DFT results

r2SCAN+D3(BJ)-ATM predicts that CuVO3 (space group Cmcm) has a unit cell volume of 274.8 Å³ and a number of atoms in the cell of 20.

HSE06 predicts that the strontium zinc silicide SrZnSi (space group #187) has a unit cell volume (Z = 1) of 72.96 Å³.

r2SCAN+rVV10 gives NaAsS2 (space group Cc) a unit cell volume (Z = 4) of 367.4 Å³.

r²SCAN predicts that MgYAuCu intermetallic (space group #216) has a unit cell volume of 310.2 Å³, a number of formula units Z of 4 and a volume per atom of 19.39 Å³.

r2SCAN+rVV10 gives the zirconium tin antimonide Zr2SnSb3 (space group #26) a unit cell volume (Z = 2) of 285.8 Å³.

MACE-MPA-0 (machine-learned potential) gives the hafnium tantalum oxide HfTaO4 (space group #88) a unit cell volume (24 atoms) of 270.5 Å³.

r²SCAN predicts that Cr2W5 intermetallic (space group #12) has a unit cell volume (Z = 2) of 206.3 Å³.

HSE06 predicts that Cs2GeBr6 (space group #225) has a unit cell volume of 1328 Å³ and a number of formula units Z of 4.

SevenNet-0 (machine-learned potential) gives Mg2Y Laves phase a unit cell volume (12 atoms) of 311.9 Å³.

MACE-MPA-0 (machine-learned potential) predicts that the iridium platinum silicide IrPtSi2 (space group #31) has a unit cell volume of 118.9 Å³, a number of atoms in the cell of 8 and a volume per atom of 14.86 Å³.

SevenNet-l3i5 (machine-learned potential) gives LaNiAl4Ge2 (space group R-3m) a unit cell volume (hexagonal axes) of 477.6 Å³ and a number of atoms in the cell of 24.

r2SCAN+rVV10 predicts that C9H11BrN2O3 (space group #2) has a unit cell volume of 498.2 Å³ and a number of atoms in the cell of 52.